Calculated properties

| compound | space group | functional | remark | result |
|---|---|---|---|---|
| HfTi5O6 | P-6 | PET-OMat-S (machine-learned potential) | - | volume of the unit cell (Z = 1) 130.5 Å³; volume per atom 10.87 Å³ |
| pyrite-type SiP₂ | - | DFT (PBEsol) | - | conventional cell volume (Z = 4) 185.1 Å³ |
| cubic RbZnF₃ | - | SevenNet-0 (machine-learned potential) | - | unit cell volume 73.51 Å³; number of atoms in the cell 5 |
| GaAlGe₂Si₄Te₂ | R3m, No. 160 | r2SCAN+rVV10 | - | cell volume V (hexagonal axes) 736.5 Å³; number of atoms in the cell 30 |
| PbZn3S2Se2 | Cmm2 | PBEsol+D3(BJ) | doubtful: it relaxed to a cell whose proportions differ from the given one's by over 8% | volume of the conventional unit cell (Z = 2) 353.6 Å³ |
| CsHIF₇ | P1̄, No. 2 | r2SCAN meta-GGA | - | volume of the unit cell (20 atoms) 331.8 Å³ |
| LaTlInBiSe₄ | P2/m, No. 10 | TM | - | unit cell volume (Z = 1) 241.4 Å³; volume per atom 30.17 Å³ |
| Ba2PBr | R-3m | PBEsol+D3(BJ) | - | unit cell volume (hexagonal axes, 12 atoms) 408.7 Å³ |
| rock-salt LiBr | - | DFT (PBE) | - | unit cell volume (Z = 4) 167.1 Å³; volume per atom 20.89 Å³ |
| Zn₂CdSe₃ | Cmc2₁, No. 36 | PET-OMat-S (machine-learned potential) | - | cell volume V (Z = 4) 613.2 Å³; volume per atom 25.55 Å³ |
| Ru₂Co₂NiAl₅ | Amm2, No. 38 | r2SCAN meta-GGA | - | volume of the unit cell (Z = 2) 245.2 Å³ |
| CuS | F4̄3m, No. 216 | r2SCAN+rVV10 | - | unit cell volume 136.1 Å³; number of atoms in the cell 8 |
| TaSiNi₁₂Ga₂ | I4/mmm, No. 139 | DFT (PBEsol) | - | conventional cell volume (Z = 2) 354.1 Å³ |
| SnGe₁₂Si | R3m, No. 160 | PET-OMat-S (machine-learned potential) | - | cell volume (hexagonal axes) 1029 Å³; number of atoms in the cell 42 |
| Ga₄As₃P | Cm, No. 8 | DFT-LDA | - | conventional cell volume 344.7 Å³; number of formula units Z 2 |
| LaSc₃N₄ | P6̄m2, No. 187 | SevenNet-0 (machine-learned potential) | - | unit-cell volume (Z = 1) 125.3 Å³ |
| MnCo₄ | I4/m, No. 87 | r2SCAN meta-GGA | - | volume of the unit cell (Z = 2) 114.5 Å³ |
| GaVO₄ | I4̄, No. 82 | DFT (PBEsol) | - | cell volume (Z = 2) 244.4 Å³; volume per atom 20.37 Å³ |
| TaNbP₂ | P1, No. 1 | DFT (PBE) | - | conventional cell volume 191.8 Å³; number of formula units Z 3 |
| FeCoPd2 | I-4m2 | EAM (force field) | - | cell volume V (Z = 2) 105.9 Å³ |
| CaYSn₂ | P4/mmm, No. 123 | DFT (PBEsol) | - | unit cell volume 105.0 Å³; number of formula units Z 1 |
| Cu2CdGeO4 | I4mm | r2SCAN meta-GGA | - | unit cell volume 195.5 Å³; number of formula units Z 2; volume per atom 12.22 Å³ |
| TiN | - | DFT (PBEsol) | - | cell volume (8 atoms) 75.05 Å³ |
| MgInCl₃ | Pm3̄m, No. 221 | r2SCAN meta-GGA | - | cell volume (Z = 1) 122.1 Å³ |
| Ag3Pd3Sn2 | P-6m2 | DFT (PBEsol) | - | unit cell volume (Z = 1) 134.0 Å³ |
| CsLi₅Te₂Cl₂ | C222, No. 21 | DFT (PBE) | - | volume of the conventional unit cell 1057 Å³; number of atoms in the cell 40 |
| vacancy-ordered double perovskite Cs₂TeCl₆ | - | DFT-LDA | - | volume of the conventional unit cell (Z = 4) 1015 Å³ |
| GaAlNP | Pmm2, No. 25 | rSCAN | - | unit cell volume 60.33 Å³; number of atoms in the cell 4 |
| Ba₄Bi₂S | I4/mmm, No. 139 | vdW-DF-cx | - | volume of the unit cell (14 atoms) 607.7 Å³; volume per atom 43.41 Å³ |
| AuPtCd₂Pb₂ | F222, No. 22 | SevenNet-l3i5 (machine-learned potential) | - | unit-cell volume (24 atoms) 578.7 Å³ |
| cubic perovskite NdAlO₃ | Pm3̄m, No. 221 | r2SCAN meta-GGA | - | unit-cell volume (Z = 1) 52.45 Å³ |
| Sc₅FeSe₆ | P3̄1m, No. 162 | HSE06 hybrid DFT | not the ground state | volume of the unit cell 242.2 Å³; number of atoms in the cell 12 |